- 4H-InN [P63mc], (10-10) surface: r²SCAN surface energy 1.60 J/m2
- orthorhombic Ca3OSi [Pnma, no. 62], Ca interstitial: HSE (remark: further charges may be stable) transition level above valence band (+2/+1) 0.60 eV, transition level below conduction band (+2/+1) 0.01 eV, transition level above valence band (+1/0) 0.61 eV, transition level below conduction band (+1/0) 0.00 eV
- monoclinic Al2As4Sr3 [C2/c, no. 15], La dopant on a Sr site, site 4e at 0 0.1 0.25: r2SCAN+rVV10 with HSE06 band edges unpaired electrons (charge +1) 0.00, unpaired electrons (charge 0) 1
- monoclinic Ag3P7Sn [P21/m, no. 11]: r2SCAN with spin–orbit coupling (remark: The undoped crystal's own electrons and holes change the coefficient by 10 μV/K or more up to 10¹⁸ per cm³ at 600 K and up to 10¹⁹ at 900 K, and the second set's often at heavier doping and lower temperature too. Those values hang on the gap, and on giving electrons and holes the same relaxation time. r2SCAN usually makes a gap too narrow. HSE06 gives these bands a gap of 1.09 eV) undoped carriers of each sign (600 K) 8.9e+16 per cm³, undoped carriers of each sign (900 K) 1.9e+18 per cm³
- monoclinic FO3SeY (001) surface [P21/m, no. 11], terminated by O over Se, from the bulk band edges: r²SCAN surface electron affinity 2.48 eV
- tetragonal Ag2NbZr3 [P4/mmm, no. 123]: r²SCAN resistivity times mean free path, ρλ (along c) 17.73 10⁻¹⁶ Ω m²
- trigonal AlGeSiTe (0001) surface [P-3m1, no. 164]: r2SCAN+rVV10 surface energy 0.13 J/m2
- BeB2CN4 [I-42m]: HSE net magnetic moment 0.00 μB/atom